{"compound": "rhombohedral germanium(II) telluride", "method": "r²SCAN+rVV10", "average linear coefficient of thermal expansion (CTE) at 1000 K [ppm/K]": 14.3}